Computed values

With r2SCAN, we obtain for the (110) surface of Zr3Zn3C in Fd-3m, cubic (terminated by half a plane of ZnC, with 2 Zr beneath) an out-of-plane displacement of outer zinc atoms (positive away from the slab centre) of -0.27 Å and an out-of-plane displacement of outer carbon atoms (positive away from the slab centre) of -1.99 Å.

Calculations on the point defect Al_Zn in ordered ZnTe0.5S0.5 in Cm, monoclinic (crystallographic site 2a located at 0, 0, 0) with r2SCAN with HSE06 band edges yield a (+/0) defect level above the top of the valence band of 2.08 eV and a (+/0) defect level below the bottom of the conduction band of 0.02 eV.

With r2SCAN, we obtain for Ti6SnSb in Amm2, orthorhombic a number of 5s electrons per antimony atom in filled states of 1.5, an EF-referenced center of mass of the occupied Sb 5s partial DOS of -10.74 eV, a number of 5p electrons per antimony atom in filled states of 3.8 and an EF-referenced center of mass of the occupied Sb 5p partial DOS of -4.17 eV.

With HSE06, we obtain for RbK2Ni2F7 in I4/mmm, tetragonal a computed Eg of 6.28 eV.

Calculations on chalcopyrite-type zinc tin antimonide ([110] axis strained uniaxially by +2.4%) with HSE06 yield a computed Eg (direct) of 0.367 eV. When unstrained ZnSnSb2 (chalcopyrite, I-42d) is measured, the band gap is 0.4 eV (298 K).

Calculations on amorphous As35Ge23Se42 with r2SCAN+rVV10 (remark: a learned potential made the glass; this method failed its lab check; its conductivities tend to be low) yield a κAF(100 K) of 0.140 W/m-K, a κAF(150 K) of 0.150 W/m-K, a κAF(200 K) of 0.154 W/m-K, a κAF(250 K) of 0.156 W/m-K, a κAF(400 K) of 0.158 W/m-K and a κAF(500 K) of 0.159 W/m-K.

Calculations on the (Li_Zn + S_O) complex in wurtzite zinc(II) oxide in P63mc, hexagonal with r2SCAN yield an energy of the lowest-lying structure found with net charge -1 and pair distance 3.23 Å, referenced to the closest pair of 0.02 eV, an energy of the lowest-lying structure found with net charge -1 and pair distance 3.79 Å, referenced to the closest pair of 0.00 eV and an energy of the lowest-lying structure found with net charge -1 and pair distance 4.57 Å, referenced to the closest pair of -0.02 eV.

With r2SCAN, we obtain for Ru9Al3B8 in P-62m, hexagonal a σ_abs/V for a small spherical nanoparticle in water at λ = 400–700 nm of 9.8 μm²/μm³ and a σ_abs/V for a small spherical nanoparticle in water at λ = 700–1350 nm of 5.0 μm²/μm³.